Computed values

We ran DFT-LDA on Al2 Ba1 Hg2 Mg1 (space group P-3m1) and found that its unit-cell volume is 141.5 Å³ and its number of atoms in the cell is 6.

We ran LAK on Ba1 Be2 Ca3 N4 (space group Amm2) and found that its unit-cell volume is 329.0 Å³ and its number of formula units Z is 2.